At the DFT-r2SCAN level, InLaSr (No. 194) shows a mean Bader charge (Sr) of 1.14 e, a mean Bader charge (La) of 1.04 e and a mean Bader charge (In) of -2.18 e. At the DFT-HSE06 level, a complex of a C dopant on an O site and a N dopant on an O site in alpha-quartz SiO2 (remark: C_O–N_O(+3) may not be converged; the host may rearrange around C_O–N_O(+3)) shows a transition level above valence band (+3/+1) of 1.10 eV and a transition level below conduction band (+3/+1) of 6.68 eV.